DFT results

Sc<sub>3</sub>Zn<sub>3</sub>In<sub>2</sub> in Cmcm by DFT-r2SCAN => mean Bader basin volume (Sc) 13.3 Å³, mean Bader basin volume (Zn) 22.1 Å³, mean Bader basin volume (In) 26.8 Å³
V2W3Mo2 in C2/m by DFT-r2SCAN => electrons per atom (filled shells, V 3d) 3.9, band centre from the Fermi level (filled shells, V 3d) -1.67 eV, electrons per atom (filled shells, W 5d) 4.9, band centre from the Fermi level (filled shells, W 5d) -2.80 eV, electrons per atom (filled shells, Mo 4d) 5.3, band centre from the Fermi level (filled shells, Mo 4d) -2.51 eV
HfZrO4 in P21, Mg on Zr's site, in the growth that favours it most by r2SCAN with HSE06 band edges (remark: further charges may be stable) => formation energy with Fermi level in mid gap -0.20 eV
SrMnSn in P4/nmm by DFT-r2SCAN => mean phonon frequency (Sr) 104 cm-1, mean phonon frequency (Mn) 144 cm-1, mean phonon frequency (Sn) 108 cm-1
CaAu<sub>8</sub>Sn<sub>3</sub> in R3m by DFT-r2SCAN => states at the Fermi level per eV per atom of its element (Ca 3d) 0.16, states at the Fermi level per eV per atom of its element (Au 5d) 0.062, states at the Fermi level per eV per atom of its element (Sn 5s) 0.095, states at the Fermi level per eV per atom of its element (Sn 5p) 0.44
LaMg<sub>3</sub>Rh<sub>4</sub> in P4/mmm by DFT-r2SCAN => permittivity at 633 nm (ε1) -3.4, permittivity at 633 nm (ε2) 19
LiScS2 in R-3m by DFT-r2SCAN => mean phonon frequency (Li) 219 cm-1, mean phonon frequency (Sc) 213 cm-1, mean phonon frequency (S) 235 cm-1
Na<sub>3</sub>Bi in P-3c1, (10-11) slab, slab thickness = 10.3 Å by r2SCAN+D4 => surface energy 0.48 J/m2
MgZn<sub>2</sub>Te<sub>3</sub> in Cc, v<sub>Te</sub>, Wyckoff 4a (0.37, 0.24, 0.63), at the chemical potential limit that most favors the defect by r2SCAN+rVV10 with HSE06 band edges (remark: further charges may be stable) => formation energy with Fermi level at valence band top (charge +2) 0.36 eV, formation energy with Fermi level at valence band top (charge +1) 1.79 eV, formation energy with Fermi level at valence band top (charge 0) 2.64 eV
La<sub>4</sub>Si<sub>2</sub>O<sub>7</sub>S<sub>3</sub> in I4<sub>1</sub>/amd, v<sub>La</sub>, Wyckoff site 16h, x = 0, y = 0.01, z = 0.34 by r2SCAN with HSE06 band edges => emission width at 300 K (electron capture at charge -2) 0.52 eV
Pt<sub>2</sub>NiGe in Fmmm, (001) slab, a half layer of Pt termination above Ge by DFT-r2SCAN => work function 4.74 eV
Zr<sub>4</sub>In<sub>3</sub> in P6/mmm by DFT-r2SCAN => interband ε2 (0.5 eV) 38, interband ε2 (0.75 eV) 58, interband ε2 (1 eV) 43, interband ε2 (1.25 eV) 28, interband ε2 (1.5 eV) 23, interband ε2 (2 eV) 22
NaLuO<sub>2</sub> in R-3m, gap: HSE06, wavelength: 589, thickness: 500 by r2SCAN with independent particles and HSE06's gap, where absorption reaches 1 per μm => photon energy at which absorption reaches 1 per μm 5.52 eV
Pd<sub>9</sub>Cu<sub>2</sub>Bi in P4/mmm by DFT-r2SCAN => shear modulus 38.2 GPa, Young's modulus 106 GPa, Poisson ratio 0.39, density 11.8 g/cm³, hydrostatic bulk modulus 164 GPa, universal anisotropy index 2.2
CuCoCrO<sub>4</sub> in P4<sub>1</sub>22 by r2SCAN+U => energy above hull 31 meV/atom, density 5.84 g/cm³
Sc<sub>2</sub>Ru<sub>2</sub>Si<sub>2</sub>C in C2/m by DFT-r2SCAN => quadrupole coupling size (Ru) 20.1 MHz, highest NQR line (Ru) 5.39 MHz, field gradient Vzz (Si) 3.17 ×10²¹ V/m², field gradient's asymmetry (Si) 0.81, field gradient Vzz (C) -3.31 ×10²¹ V/m², field gradient's asymmetry (C) 0.41